Calculated properties

optB86b-vdW+U run on MgZnSSe in R3m, -2.4% biaxial strain in the (10-10) plane finished: volume = 22.1 Å³/atom
r2SCAN run on A15 Cr3Ge finished: energy of formation = 0.03 eV/atom
r²SCAN, from the Fermi surface run on GeAs4 in R-3m finished: mean plasma frequency in r2SCAN = 10.82 eV
TM run on Fe3Co4Sn in No. 123, on the lattice of Fe3Co4Ge finished: theoretical band gap = 0.00 eV
r²SCAN+U run on NaCu3O2 in No. 166 finished: shear modulus = 6 GPa, Young's modulus = 17 GPa
r2SCAN run on CaAu2Si2 in No. 139 finished: superconducting temperature at other mu star (0.10) = 0.35 K, superconducting temperature at other mu star (0.16) = 0.00 K
r²SCAN+U run on In3VO6 in No. 148 finished: mean electron mass = 0.29 m_e
r²SCAN+U run on ZnMo8O10 in No. 80 finished: distance to the next valence band of its spin = 0.00 eV
r²SCAN+rVV10 run on C8H23AgN2O5 in P-1 finished: gap slope with pressure = -290 meV/GPa, theoretical gap slope with log volume = 4.23 eV, theoretical least direct gap slope with log volume = 3.97 eV, hydrostatic bulk modulus = 14.6 GPa
r2SCAN run on Sc4CoRu2Ga in R-3m finished: quadrupole coupling size (Ru) = 11.0 MHz, highest NQR line (Ru) = 3.23 MHz, field gradient Vzz (Ga) = -0.25 ×10²¹ V/m², field gradient's asymmetry (Ga) = 0.58, quadrupole coupling size (Ga) = 1.01 MHz, highest NQR line (Ga) = 0.534 MHz
r2SCAN run on La8InGa2 in No. 12 finished: absorption of a small sphere in water (400 to 700 nm) = 15 μm²/μm³, absorption of a small sphere in water (700 to 1350 nm) = 4.0 μm²/μm³
r2SCAN run on ScRhSi (001) surface in No. 62, top layer Sc, then Si finished: tensile surface stress averaged over directions = 1.0 N/m
PBEsol+SOC run on CsInVCl6 (11-20) surface in No. 149, 9.8 Å film (remark: not the ground state; doubtful: it includes the strain energy of another functional's geometry) finished: surface energy = 0.24 J/m2
HSE06 run on BaPdInGa in No. 160 finished: density of states within about 0.2 eV of the Fermi level = 0.617 states/eV per atom, mean Fermi velocity = 5.019 10⁵ m/s
r2SCAN run on La2Pd6As in No. 166 finished: quadrupole coupling size (As) = 12.0 MHz, highest NQR line (As) = 6.01 MHz
r²SCAN+rVV10 run on a-Al0.94Zr0.06O1.27N0.173 (remark: a learned potential made the glass; this method failed its lab check; its conductivities tend to be low) finished: Allen-Feldman thermal conductivity (600 K) = 1.79 W/(m K)
r²SCAN+rVV10 run on W3MoTe2Se6 in No. 187, at 300 K finished: lattice thermal conductivity within one 100 nm grain (a) = 19 W/(m K), lattice thermal conductivity within one 100 nm grain (b) = 19 W/(m K), lattice thermal conductivity within one 100 nm grain (c) = 0.29 W/(m K)
HSE06 run on Zr3CNS in P-3m1 finished: theoretical band gap = 0.00 eV
HSE06 run on LaBiO4 in No. 15 finished: theoretical band gap = 2.68 eV
r2SCAN run on zircon-type HfSiO4, defect pair of a Si antisite on the Hf site and a La-on-Hf substitution finished: binding energy (positive if they attract) (La_Hf(-1) + Si_Hf(+1) → La_Hf–Si_Hf(0)) = 0.68 eV, binding energy (positive if they attract) (La_Hf(-1) + Si_Hf(0) → La_Hf–Si_Hf(-1)) = 0.37 eV, binding energy (positive if they attract) (La_Hf(-1) + Si_Hf(-1) → La_Hf–Si_Hf(-2)) = 0.12 eV, binding energy (positive if they attract) (La_Hf(-1) + Si_Hf(-2) → La_Hf–Si_Hf(-3)) = -0.28 eV
r²SCAN+rVV10 run on AsSe2 in No. 4 finished: energy of formation = -0.09 eV/atom
a learned potential run on a-Si0.81La0.19O1.181N0.482 finished: density = 3.407 g/cm³, number density = 73.065 atoms/nm³, mean coordination of the cations = 4.553
HSE06 run on Cs2Pt3Te4 in Fmmm finished: theoretical widest gap near the Fermi level = 1.841 eV, theoretical gap between filled and empty levels = 1.841 eV
r²SCAN+rVV10 run on K2YbMgAs2 in No. 115 finished: electrons per atom (filled shells, K 3p) = 6.0, band centre from the valence band top (filled shells, K 3p) = -15.98 eV, electrons per atom (filled shells, Yb 5d) = 2.0, electrons per atom (filled shells, Yb 4f) = 13.8, band centre from the valence band top (filled shells, Yb 4f) = -0.07 eV, electrons per atom (filled shells, As 4s) = 1.6